First-principles data

DFT (r2SCAN) run on AgF (Pm-3m) finished: cell volume = 26.35 Å³, number of formula units Z = 1, volume per atom = 13.18 Å³
MACE-MPA-0+D3(BJ) (machine-learned potential) run on Sr₂SnPbO₆ (Fm-3m, cubic) finished: cell volume (40 atoms) = 582.9 Å³
SevenNet-0 (machine-learned potential) run on TiNiPtAl (F-43m) (remark: doubtful: it relaxed to a cell whose proportions differ from the given one's by over 8%) finished: cell volume = 224.6 Å³, number of atoms in the cell = 16
revPBE+D3 run on cesium tin triiodide (Pnma, orthorhombic) (remark: it relaxed far from the starting structure) finished: cell volume = 930.4 Å³, number of atoms in the cell = 20, volume per atom = 46.52 Å³
rev-vdW-DF2 run on magnesium sulphide (P4/nmm, tetragonal) finished: cell volume = 81.11 Å³, number of formula units Z = 2
r2SCAN+rVV10 run on Sn₂GeAs₄ (I-42m, tetragonal) finished: cell volume = 369.2 Å³, number of atoms in the cell = 14
DFT-PBEsol run on SiGe (P-4m2, tetragonal) finished: cell volume = 170.3 Å³, number of formula units Z = 4
TPSS run on Pd₂AuAgCu₂Sn₂ (Pm, monoclinic) finished: cell volume = 130.4 Å³, number of formula units Z = 1